Simulation summary

compound & symmetry & system & functional & remark & result \\
\hline
orthorhombic Ba2BiInS5 & Cmc21, no. 36 & substitutional La on the Ba site (LaBa), site 4a at 0 0.13 0.37 & r2SCAN+rVV10 with HSE06 band edges & - & (0/1+) thermodynamic transition level above the valence band edge 2.27 eV; (0/1+) thermodynamic transition level below the conduction band edge 0.01 eV \\
Mg4PtAg & C2/m & - & DFT (r2SCAN) & - & imaginary dielectric function ε2 (interband only) at 3 eV 8.1; imaginary dielectric function ε2 (interband only) at 5 eV 3.0 \\
triclinic RbPdH2F8 & P-1, no. 2 & - & r2SCAN shifted to the HSE06 gap & - & long-wavelength refractive index 1.85; electronic contribution to the dielectric constant 3.42; double refraction at long wavelengths 0.470; 589 nm birefringence 1.163; absorption threshold for vertical transitions at α = 1 μm⁻¹ 1.76 eV; theoretical onset–gap separation (E_onset − E_gap) 0.10 eV \\
orthorhombic Mo3Sb2O12 & Pbcn, no. 60 & (1 0 1)-oriented surface & DFT (r2SCAN) & - & surface energy per unit area 0.23 J m⁻² \\
tetragonal CaIr2Sn7 & I4/mmm, no. 139 & - & rev-vdW-DF2 & - & near-Fermi-level density of states (DOS, window half-width ≈ 0.2 eV) 0.412 states/eV per atom \\
rhombohedral Li3TaSSe3 & R3m, no. 160 & - & DFT (r2SCAN) & - & minimum optical phonon frequency ω_min at the Γ point (imaginary modes negative) 56.25 cm-1; mean electronic dielectric constant ε∞ 3.148; directionally averaged long-wavelength refractive index 1.774; ne − no -0.029 \\
cubic Ag(110)/cubic Nb(110) interface & - & - & r2SCAN+rVV10 & - & work of separation W_sep 2.87 J m⁻²; minimum interfacial distance 2.73 Å; contact potential difference Φ(Ag) − Φ(Nb) -0.494 eV \\
A-gadolinium sesquioxide & - & - & DFT-PBEsol & - & vibrational frequency with the highest IR intensity 208 cm-1; IR intensity of the most intense mode 1771 km/mol; infrared intensity sum 4346 km/mol; frequency of the highest polar LO mode 586 cm-1 \\
Ba0.5Pb0.5HfO3/YIn0.5Lu0.5O3 interface on PbSnO3(001) & - & - & a dielectric-dependent hybrid with spin–orbit coupling & this method failed a lab check: barrier for electrons & Ec(YIn0.5Lu0.5O3) - Ec(Ba0.5Pb0.5HfO3) 1.607 eV \\
bixbyite diindium trioxide & Ia-3, no. 206 & vacancy-Hf pair (VIn–HfIn) & PBE0 & Hf_In–v_In(+2) can rearrange into a lower defect; the host may rearrange around Hf_In–v_In(+2); the host may rearrange around v_In(+1) & binding energy Eb (Hf(In)^{1+} + V(In)^{1+} ⇌ (Hf(In)–V(In))^{2+}, isolated defects minus complex) 0.20 eV \\
monoclinic Ca2MgPt2In3 & Cm, no. 8 & - & DFT (r2SCAN) & - & incompressibility 69 GPa \\
orthorhombic calcium metagermanate perovskite & - & - & r2SCAN shifted to the HSE06 gap & - & long-wavelength refractive index 1.95; electronic contribution to the dielectric constant 3.78; optical constant n at 589 nm 1.98; double refraction at long wavelengths 0.010; 589 nm birefringence 0.011; Abbe number 38 \\
hexagonal diplatinum silicide & P-62m, no. 189 & - & HSE06 with spin–orbit coupling & - & undoped electrical conductivity over relaxation time at 300 K 290 ×10¹⁸ per Ω m s; undoped electrical conductivity over relaxation time at 600 K 290 ×10¹⁸ per Ω m s; undoped electrical conductivity over relaxation time at 900 K 290 ×10¹⁸ per Ω m s \\
orthorhombic Ba4Au2CuAgAs4 & Imm2, no. 44 & - & PET-MAD-S 1.6 (machine-learned potential) & - & formation energy per atom -1.00 eV atom⁻¹ \\
rhombohedral SrAu6Si & R-3m, no. 166 & (10-10)-oriented surface, 9.7 Å film & BEEF-vdW & doubtful: it includes the strain energy of another functional's geometry & surface energy per unit area 0.51 J m⁻² \\
orthorhombic Ca2AgGa5 & Cmcm, no. 63 & - & DFT (r2SCAN) & - & wavelength of the dip in reflectivity 530 nm; reflectance at the dip 59 % \\
monoclinic Ca2SnIrO6 & P21/c, no. 14 & - & DFT (r2SCAN) & - & elastic modulus c11 246 GPa; elastic modulus c12 155 GPa; elastic modulus c13 110 GPa; elastic modulus c22 296 GPa; elastic modulus c23 119 GPa; elastic modulus c33 293 GPa \\
orthorhombic AlMoO4 & Cmmm, no. 65 & (3 1 1)-oriented surface, O termination above O and AlMo & r2SCAN+U & - & filled surface-state level above Ev 0.40 eV; mean in-plane tensile surface stress 1.6 N/m \\
V0.233Mn0.767B & Cmcm, no. 63 & random solid solution & DFT (r2SCAN) & - & formation energy per atom -0.53 eV atom⁻¹ \\
tetragonal LaCuGe3 & I4mm, no. 107 & - & DFT-PBEsol & - & formation energy per atom -0.48 eV atom⁻¹ \\
tetragonal Fe2CoCuN & P4/mmm, no. 123 & - & DFT (r2SCAN) & - & Fe 3d contribution to N(EF) in states per eV per Fe atom 1.17; Co 3d contribution to N(EF) in states per eV per Co atom 0.96; Cu 3d contribution to N(EF) in states per eV per Cu atom 0.23; N 2p contribution to N(EF) in states per eV per N atom 0.11 \\
monoclinic Sr3La(CN2)2F5 & Cm, no. 8 & - & DFT (r2SCAN) & signs depend on the cell's orientation & d31 coefficient 0.7 pC/N; d32 coefficient -1.7 pC/N; d33 coefficient 1.6 pC/N; d35 coefficient -0.9 pC/N \\
BaLaAuO3 & Cmcm & - & DFT (r2SCAN) & - & convex hull distance ΔE_hull 70 meV atom⁻¹; atomisation energy per atom 5.50 eV atom⁻¹; density ρ 7.07 g/cm^3; formation energy with SOC -2.513 eV atom⁻¹ \\
orthorhombic ZrTa2Ti3Sn3 & Amm2, no. 38 & on the lattice of Hf2ZrTi3Sn3 & DFT (r2SCAN) & - & nearest-neighbor distance averaged over all atoms 2.809 Å; average nearest-neighbor distance at the 11-coordinate Ta site 3.111 Å \\